Simulation summary

Crystal  Symmetry  System  Theory  Remark  ΔE_sub [eV]
Cs2NiBrCl5  I4mm  substitutional Se on the Br site (Se_{Br}), 1 in 4  r²SCAN  doubtful  1.84
Cd2SnSiAs4  I-4  Ta substituting for Sn, 1 in 4  SevenNet-l3i5 (machine-learned potential)  -  0.68
α-TeO2  P41212  Ca substituting for Te, 1 in 8  MACE-MPA-0 (machine-learned potential)  -  -3.56
H2Cu3O2F4  P2_1/c  substitutional S on the O site (S_{O}), 1 in 8  r²SCAN  not the ground state  2.75
Y3AsTe2  P-3m1  Zr substituting for Y (next to 3 As and 3 Te), 1 in 12  SevenNet-l3i5 (machine-learned potential)  -  1.16
Cd2Ge2P3As  C2  C substituting for As, 1 in 4  HSE  doubtful: it includes the strain energy of another functional's geometry  3.47
K2HfTaO6  Fm-3m  substitutional Ca on the K site (Ca_{K}), 1 in 8  PET-OMat-S (machine-learned potential)  -  -4.02
Sr5Tl3  Fmmm  substitutional Cd on the Tl site (Cd_{Tl}) (10-fold site), 1 in 12  HSE  -  0.45
ordered In0.625Al0.375As0.25Sb0.75  Pm  substitutional Te on the Sb site (Te_{Sb}) (site 1 of 6), 1 in 12  r²SCAN  doubtful  0.16
palmierite-type Ba3Nb2O8  R-3m  Er substituting for Nb, 1 in 4  GGA-PBEsol  -  4.97
PtIn2  Fm-3m  Ru substituting for In, 1 in 16  GGA-PBEsol  doubtful  2.07
Be3ZnSe4  P-43m  substitutional I on the Se site (I_{Se}), 1 in 32  GGA-PBEsol  doubtful  2.48